r2SCAN+U predicts that Cr3F7 in Cmmm, orthorhombic has a unit cell volume of 275.8 Å³ and a number of formula units Z of 2.
r²SCAN gives tungsten trisulphide in P6/mmm, hexagonal a unit cell volume of 331.1 Å³, a number of atoms in the cell of 12 and a volume per atom of 27.60 Å³.